First-principles data

RhCu2In (I-4m2) (on the lattice of RhZn2In) was studied in r2SCAN, where its density of states within about 0.2 eV of the Fermi energy equals 0.469 states/eV per atom, its mean carrier speed at the Fermi energy equals 5.985 10⁵ m/s, its Drude plasma energy ħω_p averaged over directions equals 5.613 eV, its intraband plasma frequency ω_p (E ∥ ab) equals 4.963 eV, its c-axis Drude plasma frequency equals 6.726 eV and its orientation-averaged ρλ product equals 10.40 10⁻¹⁶ Ω m².
MoCu2 (I4/mmm) was studied in PBEsol, where its density of states within about 0.2 eV of the Fermi energy equals 0.635 states/eV per atom, its mean carrier speed at the Fermi energy equals 5.332 10⁵ m/s, its G_H equals 70.43 GPa, its VRH-averaged elastic modulus E equals 189.6 GPa, its elastic stiffness constant C11 equals 303.3 GPa and its elastic stiffness constant C12 equals 143.8 GPa.
RhCu2Al (P4/mmm) was studied in r²SCAN-L, where its density of states within about 0.2 eV of the Fermi energy equals 0.242 states/eV per atom and its mean carrier speed at the Fermi energy equals 6.440 10⁵ m/s.
Within PBEsol, Ta3Nb2C5 (Immm) (+2.25% biaxial strain in the (010) plane) is found to have a density of states within about 0.2 eV of the Fermi energy of 0.353 states/eV per atom, an E_strain of 27.69 meV atom⁻¹ and an average in-plane stress (tensile positive) of 16.75 GPa.
Within OFR2, CdAu5Al (P4/mmm) is found to have a density of states within about 0.2 eV of the Fermi energy of 0.293 states/eV per atom.
Within TASK, NbSi4C5 (I-4m2) is found to have a density of states within about 0.2 eV of the Fermi energy of 0.325 states/eV per atom.
SrHgSn (P6_3mc) (-1% uniaxial strain along [0001]) was studied in r2SCAN, where its density of states within about 0.2 eV of the Fermi energy equals 0.125 states/eV per atom, its E_strain equals 0.167 meV atom⁻¹ and its σ (uniaxial, tension positive) equals -0.193 GPa.
Nb2TiSiC4 (P3m1) was studied in r2SCAN, where its density of states within about 0.2 eV of the Fermi energy equals 0.460 states/eV per atom.
Within r2SCAN, the (11-20) surface plane of FeCo4Ni (P3m1) (4.9 Å film) (remark: doubtful: the cells may differ in a second way, such as a distortion that only some of them made, so their differences needn't come from the stated change) is found to have a density of states within about 0.2 eV of the Fermi energy of 0.776 states/eV per atom and a spin polarization near the Fermi level of -63.93 %.
The (110) surface plane of MgNbPt2 (P4/mmm) (4.0 Å film) was studied in HSE06, where its density of states within about 0.2 eV of the Fermi energy equals 0.567 states/eV per atom.
Within LDA, Ta4W2Ti3 (P-3m1) (on the lattice of Ta4W2Mo3) is found to have a density of states within about 0.2 eV of the Fermi energy of 1.368 states/eV per atom.
Co2AlGe2 (P-3m1) was studied in PBEsol, where its density of states within about 0.2 eV of the Fermi energy equals 0.374 states/eV per atom.
Ti5Mo (P4/mmm) was studied in PBEsol, where its density of states within about 0.2 eV of the Fermi energy equals 1.919 states/eV per atom.
Within r²SCAN+rVV10, PtZn2Al (Pmmn) is found to have a density of states within about 0.2 eV of the Fermi energy of 0.252 states/eV per atom.
La4RuZn3 (Pmm2) was studied in HSEsol, where its density of states within about 0.2 eV of the Fermi energy equals 0.761 states/eV per atom.
Within PBEsol, omega-Fe (P6/mmm) (remark: doubtful) is found to have a density of states within about 0.2 eV of the Fermi energy of 1.071 states/eV per atom, a mean carrier speed at the Fermi energy of 2.886 10⁵ m/s, a spin polarization near the Fermi level of 27.32 % and a highest spin moment of any atom of 1.323 Bohr magnetons. Measurements on Fe (fcc, Fm-3m) find an ordered moment of 0.7 μB (for Fe, metastable fcc phase).
Within HSE06, TiW3CN3 (Amm2) is found to have a density of states within about 0.2 eV of the Fermi energy of 0.227 states/eV per atom.
Within SG4, the (001) surface plane of NbNiAs (Pnma) (7.2 Å film) is found to have a density of states within about 0.2 eV of the Fermi energy of 0.629 states/eV per atom.
Within HSE06, YZr8 (P6/mmm) (on the lattice of ScZr8) is found to have a density of states within about 0.2 eV of the Fermi energy of 0.456 states/eV per atom.
Cs2Mn4Se3S (Amm2) was studied in optB86b-vdW (remark: not the ground state), where its density of states within about 0.2 eV of the Fermi energy equals 0.623 states/eV per atom, its spin polarization near the Fermi level equals 12.40 % and its highest spin moment of any atom equals 1.379 Bohr magnetons.
Within PBEsol, CaAl3 (Fm-3m) (on the lattice of CaMg3) (remark: doubtful) is found to have a density of states within about 0.2 eV of the Fermi energy of 0.687 states/eV per atom and a mean carrier speed at the Fermi energy of 7.605 10⁵ m/s.
Within LDA, ZrW2MoC4 (C2/m) is found to have a density of states within about 0.2 eV of the Fermi energy of 0.434 states/eV per atom.
Within LAK, Ti7Au (P4/mmm) is found to have a density of states within about 0.2 eV of the Fermi energy of 1.279 states/eV per atom.
Within LAK, Zr3PtPd2Al3 (P-62m) is found to have a density of states within about 0.2 eV of the Fermi energy of 0.624 states/eV per atom.
Within r2SCAN, the (11-20) surface of IrCo7 (R-3m) (3.8 Å film) (remark: doubtful: the cell isn't fully relaxed) is found to have a density of states within about 0.2 eV of the Fermi energy of 0.976 states/eV per atom, a spin polarization near the Fermi level of -67.56 % and a highest spin moment of any atom of 2.149 Bohr magnetons.
Within r2SCAN, Mn3AlTe6 (Pm) (at 3 GPa) is found to have a density of states within about 0.2 eV of the Fermi energy of 0.438 states/eV per atom, a spin polarization near the Fermi level of 29.48 % and a highest spin moment of any atom of 3.649 Bohr magnetons.
MoPt2 (Immm) (-1% biaxial strain in the (010) plane) was studied in r²SCAN+SOC, where its density of states within about 0.2 eV of the Fermi energy equals 0.594 states/eV per atom and its mean carrier speed at the Fermi energy equals 5.305 10⁵ m/s.
Within WC+SOC, Ti2ZnAl (I4/mmm) is found to have a density of states within about 0.2 eV of the Fermi energy of 0.957 states/eV per atom and a mean carrier speed at the Fermi energy of 3.178 10⁵ m/s.
Within r2SCAN, ScSnTe (P4/nmm) is found to have a density of states within about 0.2 eV of the Fermi energy of 0.453 states/eV per atom.
Within PBEsol, Mo5Nb3 (P4/mmm) (on the lattice of Ta5Nb3) is found to have a density of states within about 0.2 eV of the Fermi energy of 0.552 states/eV per atom.
Within r²SCAN+SOC, ZnSnBi2 (I-42d) is found to have a density of states within about 0.2 eV of the Fermi energy of 0.110 states/eV per atom.
Fe2Pt (P-3m1) was studied in HSE06, where its density of states within about 0.2 eV of the Fermi energy equals 0.366 states/eV per atom, its spin polarization near the Fermi level equals -41.13 % and its highest spin moment of any atom equals 3.472 Bohr magnetons.